DFT results

According to PBEsol, rock salt titanium carbide in Fm-3m, No. 225 has a unit cell volume (Z = 4) of 79.22 Å³.
According to PET-MAD-S 1.6+D3(BJ) (machine-learned potential), Rb2CdZnP2 in P-6m2, No. 187 has a volume of the conventional unit cell of 165.0 Å³ and a number of formula units Z of 1.
At the PBEsol level, PtPd2Au in P4/mmm, No. 123 shows a unit cell volume of 60.92 Å³ and a number of formula units Z of 1.
At the LDA level, FeIrPt6 in I4/mmm, No. 139 shows a unit cell volume of 227.0 Å³ and a number of formula units Z of 2.